Simulation summary

AlCu2Ba [#166]; DFT-r2SCAN; unit cell volume (hexagonal axes, Z = 3) 275.5 Å³